First-principles data

HSE06 predicts that the neutral S vacancy (VS) in PbCu₂SiS₄ (P3₁21) has an energy of a vacancy of the most electronegative element of 2.48 eV and a change of the net moment by a vacancy of 0.00 μB.